First-principles data

compound; space group; system; method; remark; result
CaLa2N; R3m, No. 160; -; r2SCAN+rVV10; metallic, and in good metals electrons carry most of the heat; "K/μ 2.39; longitudinal sound velocity 3.57 km s⁻¹; shear sound velocity 1.85 km s⁻¹; vm 2.07 km s⁻¹; Debye temperature TD 199 K; κph,min 0.42 W/(m·K)"
Ca3ZnAl3Sn2(10-10) surface; P-62m, No. 189; 6.3 Å thick film; SCAN+rVV10; doubtful: it includes the strain energy of another functional's geometry; surface energy 1.0 J m⁻²
TaNbBi2; Pmm2, No. 25; -; DFT-r2SCAN; -; longest center-to-vertex distance in the Nb coordination polyhedron 2.881 angstrom
Ba2CrO5; C2/m; -; r2SCAN0; -; total (electronic + ionic) dielectric constant 11
LaSc2F3At6; Cm; -; PET-MAD-S 1.6+D3(BJ) (machine-learned potential); -; lowest Γ-point phonon frequency excluding acoustic modes (imaginary reported as negative) 45.81 cm⁻¹
amorphous Si63La37 oxynitride with 22% N; -; -; r2SCAN+rVV10; "a learned potential made the glass; this method failed its lab check; its conductivities tend to be low"; "AF thermal conductivity at room temperature 0.680 W/(m·K); α(300 K) 0.339 mm²/s"
monoclinic zirconium(IV) oxide; P2_1/c, No. 14; Va_Zr–Hf_Zr pair; DFT-HSE06; "Hf_Zr–v_Zr can rearrange into a lower defect; v_Zr can rearrange into a lower defect"; Eb (energy cost of separating the pair) for Hf_Zr[0] + Va_Zr[4−] → (Hf_Zr-Va_Zr)[4−] 0.08 eV
YMnGaO5; Pbam, No. 55; -; DFT-r2SCAN; without scattering by spins; "a-axis lattice thermal conductivity at room temperature (r2SCAN, phonon BTE) 8.50 W/(m·K); component of the lattice thermal conductivity tensor along b at room temperature (DFT-r2SCAN, BTE) 11.02 W/(m·K); phonon thermal conductivity along the c axis at room temperature from r2SCAN Boltzmann transport calculations 13.53 W/(m·K); average lattice thermal conductivity κL at room temperature without isotope scattering (Boltzmann transport equation, r2SCAN) 11.08 W/(m·K); largest principal value of the r2SCAN BTE lattice thermal conductivity tensor at room temperature 13.53 W/(m·K)"